DFT results

| crystal | symmetry | theory | result |
|---|---|---|---|
| ordered SrZr$_{0.5}$Ti$_{0.5}$O$_3$ | Fm$\bar{3}$m, no. 225 | rigid-ion Morse (force field) | conventional cell volume 525.8 Å³; number of atoms in the cell 40 |
| ordered Hf$_{0.75}$Zr$_{0.25}$Ru | C2/m, no. 12 | PBEsol | conventional cell volume (32 atoms) 531.3 Å³ |
| Pb$_2$LiNaS$_3$ | Cm, no. 8 | HSE12s+SOC | conventional cell volume (14 atoms) 366.4 Å³ |
| Rb2MoSe4 | Pnma | r2SCAN+rVV10 | conventional cell volume 928.2 Å³; number of formula units Z 4 |